Simulation summary

We ran r²SCAN+U on Fe2CrO4 (P-4m2) and found that its bipolar energy splitting is 0.82 eV.